{"compound": "cubic Sc₂O₃(100)/hexagonal CdS(112̄0) junction", "method": "r2SCAN+rVV10 with HSE06 band edges", "valence band discontinuity ΔEv (positive if higher in Sc₂O₃) [eV]": -0.89, "conduction band discontinuity ΔEc (positive if higher in Sc₂O₃) [eV]": 2.60}
{"compound": "Pnma SrSnO3(010) on I4mm BaSrTi2O6(110) [perovskite (100)]", "method": "r2SCAN+rVV10 with HSE06 band edges", "valence band discontinuity ΔEv (positive if higher in SrSnO₃) [eV]": -0.47, "conduction band discontinuity ΔEc (positive if higher in SrSnO₃) [eV]": -0.20}
{"compound": "cubic AlP(110)/cubic ScN(100) junction", "method": "r2SCAN+rVV10 with HSE06 band edges", "valence band discontinuity ΔEv (positive if higher in AlP) [eV]": 0.03, "conduction band discontinuity ΔEc (positive if higher in AlP) [eV]": 1.37}
{"compound": "Pnnm OsSb2(110) on P21/m ZrS3(001)", "method": "r2SCAN+rVV10 with HSE06 band edges", "valence band discontinuity ΔEv (positive if higher in OsSb₂) [eV]": 0.857, "conduction band discontinuity ΔEc (positive if higher in OsSb₂) [eV]": -0.224}
{"compound": "tetragonal CuGaSe₂(110)/tetragonal InGaP₂(112) [zincblende (110)] junction, coincidence cell 2", "method": "HSE06", "remark": "not checked against measurements", "valence band discontinuity ΔEv (positive if higher in CuGaSe₂) [eV]": 0.14, "conduction band discontinuity ΔEc (positive if higher in CuGaSe₂) [eV]": -0.28}
{"compound": "hexagonal K₃As(0001)/cuprite Cu₂O(111) junction", "method": "r2SCAN+rVV10 with HSE06 band edges", "valence band discontinuity ΔEv (positive if higher in K₃As) [eV]": -0.0974, "conduction band discontinuity ΔEc (positive if higher in K₃As) [eV]": -1.32}
{"compound": "Fd-3m Si(110) on Pnna BiNbO4(010)", "method": "r2SCAN+rVV10 with HSE06 band edges", "valence band discontinuity ΔEv (positive if higher in Si) [eV]": 2.51}
{"compound": "tetragonal AlGaAs₂(112) [zincblende (110)]/chalcopyrite MgGeAs₂(110) junction", "method": "HSE06", "remark": "not checked against measurements", "valence band discontinuity ΔEv (positive if higher in AlGaAs₂) [eV]": 0.05, "conduction band discontinuity ΔEc (positive if higher in AlGaAs₂) [eV]": 0.28}